When wurtzite-stannite CdCu2GeS4 is calculated with DFT-PBEsol, the cell volume V is 309.6 Å³, the number of atoms in the cell is 16 and the volume per atom is 19.35 Å³.
When NbTlS2 [No. 187] is calculated with DFT-r2SCAN, the cell volume V is 83.04 Å³, the number of atoms in the cell is 4 and the volume per atom is 20.76 Å³.
We ran SevenNet-l3i5 (machine-learned potential) on In2AuPd [No. 123] (remark: doubtful: it relaxed to a cell whose proportions differ from the given one's by over 8%) and found that its cell volume V (4 atoms) is 77.69 Å³.
We ran Stillinger-Weber (force field) on ZnHgSe2 [No. 33] and found that its cell volume V is 405.3 Å³, its number of formula units Z is 4 and its volume per atom is 25.33 Å³.
We ran r2SCAN+rVV10 on Co3Ti [No. 166] (remark: doubtful) and found that its cell volume V (hexagonal axes, 12 atoms) is 137.1 Å³.
We ran r2SCAN+rVV10 on PdCrSe3 [P3] and found that its cell volume V is 1621 Å³ and its number of formula units Z is 16.
When CsCl-type RuHf is calculated with DFT (LDA), the cell volume V is 32.21 Å³ and the number of formula units Z is 1.
We ran DFT-r2SCAN on Sn2Au3Pd3 [No. 25] and found that its cell volume V is 139.3 Å³, its number of formula units Z is 1 and its volume per atom is 17.41 Å³.
When MgNa2SiO4 [No. 7] is calculated with DFT-r2SCAN, the cell volume V is 200.5 Å³ and the number of formula units Z is 2.
When Ba2RbSbO [No. 123] is calculated with DFT-HSE06, the cell volume V is 159.4 Å³ and the number of atoms in the cell is 5.
When In6Zr5Y [No. 71] is calculated with DFT-r2SCAN, the cell volume V (24 atoms) is 541.7 Å³ and the volume per atom is 22.57 Å³.
When Cd2Pb4Se3STe2 [No. 8] is calculated with DFT-r2SCAN, the cell volume V is 682.4 Å³ and the number of formula units Z is 2.
We ran optPBE-vdW on cubic LaH2 and found that its cell volume V is 182.7 Å³ and its number of atoms in the cell is 12.
We ran r2SCAN+rVV10 on GdIrSb [Pnma] and found that its cell volume V is 255.6 Å³ and its number of formula units Z is 4.
We ran MACE-MPA-0 (machine-learned potential) on Ta5VC3 [P3m1] and found that its cell volume V is 121.0 Å³ and its number of formula units Z is 1.
When LiIn [Fd-3m] is calculated with DFT-PBE, the cell volume V (Z = 8) is 328.5 Å³ and the volume per atom is 20.53 Å³.